Computed values

According to r²SCAN shifted to the HSE06 gap, scandium osmium hydride (ScOsH<sub>5</sub>) (Cmcm) has a refractive index in the long-wavelength limit of 3.00, a high-frequency dielectric constant ε<sub>∞</sub> of 9.02, a refractive index at a wavelength of 589 nm of 3.48, a double refraction at long wavelengths of 0.257, an optical anisotropy Δn (589 nm) of 0.742 and a direct-transition absorption onset at α = 1 × 10⁴ cm⁻¹ of 2.31 eV.